compound, symmetry, theory, remark, result
KNiGa2(PO4)3·2H2O, C2/c, r²SCAN+U, -, elastic stiffness constant C11 126 GPa; elastic stiffness constant C12 43.9 GPa; elastic stiffness constant C13 52.8 GPa; elastic stiffness constant C22 111 GPa; elastic stiffness constant C23 70.5 GPa; elastic stiffness constant C33 132 GPa
1T-PtTe2(0001)/hexagonal actinium bromide (10-10), -, r²SCAN+rVV10, this method failed a lab check: work of separation, work of separation W_sep 0.141 J/m²